Computed values

ZrVO$_3$(PO$_4$) (R$\bar{3}$) / r²SCAN / enthalpy of formation: -2.88 eV atom⁻¹
RbFe$_2$Br$_7$ (C2) / r2SCAN+rVV10 / enthalpy of formation: -0.97 eV atom⁻¹
pyrite-type copper disulphide / PBE / enthalpy of formation: -0.11 eV atom⁻¹
ScSn3 (Pm-3m) / r²SCAN / enthalpy of formation: -0.21 eV atom⁻¹
Ac$_2$MgThO$_6$ (P2$_1$/c) / r²SCAN / enthalpy of formation: -3.52 eV atom⁻¹
MgHfBi (I4/mmm) / r²SCAN / enthalpy of formation: -0.28 eV atom⁻¹
BTON (Pmma) / PBE / enthalpy of formation: -2.36 eV atom⁻¹
Na11Bi4 (Pm-3m) / r²SCAN / enthalpy of formation: -0.47 eV atom⁻¹
ordered Ba$_{0.5}$Sr$_{0.5}$Zr$_{0.5}$Ti$_{0.5}$O$_3$ (Pmm2), 2/2 superlattice / MACE-MPA-0 (machine-learned potential) / enthalpy of formation: -3.30 eV atom⁻¹
Ti$_2$Ta$_2$CN (Cmmm), 1/1 superlattice / PET-OMat-S (machine-learned potential) / enthalpy of formation: -0.84 eV atom⁻¹
ordered Ta$_{0.5}$Nb$_{0.5}$C (P$\bar{3}$m1) / r²SCAN / enthalpy of formation: -0.36 eV atom⁻¹
NaAlWO$_5$ (Cc) / r²SCAN / enthalpy of formation: -2.62 eV atom⁻¹
GeVO$_4$ (Pmmm) / r2SCAN+U / enthalpy of formation: -2.19 eV atom⁻¹
SrIr$_6$Sb$_4$ (P$\bar{6}$m2) / r²SCAN / enthalpy of formation: -0.20 eV atom⁻¹
WMoSe2S2 (P-6m2) / r2SCAN+D4 / enthalpy of formation: -0.80 eV atom⁻¹
(SeCl3)(SO3Cl) (P3) / r2SCAN+D4 / enthalpy of formation: -0.75 eV atom⁻¹